Simulation summary

ordered Hf₂Ge₀.₅Si₀.₅ [I422, tetragonal]
functional: DFT (r2SCAN)
Im ε_inter at ħω = 3 eV: 16
Im ε_inter at ħω = 5 eV: 9.0